Computed values

formula  space group  theory  result
Cd3Na2O6Sn  C2/m, monoclinic  DFT-r2SCAN  conventional cell volume (24 atoms) 299.5 Å³
KNaNdO5Ta  P4/nmm, tetragonal  r²SCANh  conventional cell volume (Z = 2) 270.5 Å³; volume per atom 15.03 Å³
BaBiBrMg  R-3m, rhombohedral  PET-OMAD-S (machine-learned potential)  conventional cell volume (hexagonal axes, Z = 6) 834.6 Å³; volume per atom 34.78 Å³
wurtzite CdS  P63mc  PET-MAD-S 1.6 (machine-learned potential)  conventional cell volume 101.4 Å³; number of formula units Z 2
GaInN2  Pmn21, orthorhombic  DFT-PBE  conventional cell volume 110.2 Å³; number of formula units Z 2; volume per atom 13.77 Å³
In2Si4O11  P-1  r²SCAN+D3(BJ)  conventional cell volume (Z = 1) 248.6 Å³
B8O  C2/m, monoclinic  DFT-r2SCAN  conventional cell volume (Z = 12) 798.1 Å³
MgZn3O4  P3m1  PET-OMat-S (machine-learned potential)  conventional cell volume 98.92 Å³; number of formula units Z 1; volume per atom 12.36 Å³
S3Se5Sn3Zr  Pm, monoclinic  PBE+D3(BJ)  conventional cell volume 293.1 Å³; number of atoms in the cell 12
Br8Cd3Mn  R-3m, rhombohedral  r²SCAN+U+rVV10  conventional cell volume (hexagonal axes, 36 atoms) 1021 Å³; volume per atom 28.36 Å³
SiO2  C2/m  SevenNet-0 (machine-learned potential)  conventional cell volume (72 atoms) 1389 Å³
Ag2InTi2  I4/mmm, tetragonal  DFT-r2SCAN  conventional cell volume 180.5 Å³; number of formula units Z 2
Bi5S6Sb  P3m1, trigonal  DFT (LDA)  conventional cell volume 305.9 Å³; number of atoms in the cell 12
Ag  I-43d  DFT-r2SCAN  conventional cell volume 280.2 Å³; number of atoms in the cell 16; volume per atom 17.51 Å³
zirconium tin carbide MAX phase  P63/mmc, hexagonal  DFT-r2SCAN  conventional cell volume 144.6 Å³; number of formula units Z 2
monoclinic copper germanium sulfide  -  DFT-PBE  conventional cell volume (24 atoms) 453.3 Å³
SbSc4Te3  I4/mmm, tetragonal  DFT-r2SCAN  conventional cell volume (16 atoms) 408.2 Å³; volume per atom 25.51 Å³
rhombohedral LaGaO3  R-3c  DFT-PBEsol  conventional cell volume (hexagonal axes, Z = 6) 351.1 Å³
Zn3HgSe4  R3m  DFT-PBEsol  conventional cell volume (hexagonal axes) 574.6 Å³; number of formula units Z 3
Na5Al2  R-3m  DFT-PBEsol  conventional cell volume (hexagonal axes) 554.3 Å³; number of formula units Z 3
zirconium(IV) sulfide  I41/amd, tetragonal  PBE+D3(BJ)  conventional cell volume 273.7 Å³; number of atoms in the cell 12; volume per atom 22.80 Å³
As2Ca3PRbZn  Pmm2, orthorhombic  mBEEF  conventional cell volume (8 atoms) 254.3 Å³
Co2NiSi6  Cmcm, orthorhombic  GFN1-xTB (tight binding)  conventional cell volume 503.1 Å³; number of atoms in the cell 36
NbSiW  P-62m, hexagonal  PET-OMat-S (machine-learned potential)  conventional cell volume 141.0 Å³; number of formula units Z 3; volume per atom 15.67 Å³
Co3In6Ni  Cm, monoclinic  DFT-r2SCAN  conventional cell volume 360.4 Å³; number of atoms in the cell 20
gamma-aluminium oxyhydroxide  Cmc21, orthorhombic  DFT-r2SCAN  conventional cell volume (Z = 4) 128.2 Å³
CdZn2S3  I-4m2  DFT-r2SCAN  conventional cell volume 256.4 Å³; number of formula units Z 2; volume per atom 21.37 Å³
HgPb2Se2Te  Immm, orthorhombic  DFT-PBE  conventional cell volume 358.5 Å³; number of atoms in the cell 12
Cl6K2PbV  P-1, triclinic  r²SCAN+U+rVV10  conventional cell volume 276.6 Å³; number of formula units Z 1
technetium mononitride  Pm-3m, cubic  DFT-PBE  conventional cell volume (Z = 3) 65.52 Å³
As2Ba6Pt  C2/m, monoclinic  r²SCAN+rVV10  conventional cell volume (Z = 2) 895.7 Å³; volume per atom 49.76 Å³
Be2Zn3CdSeS3Te2  P1  r²SCAN+SOC  conventional cell volume (12 atoms) 261.7 Å³; volume per atom 21.81 Å³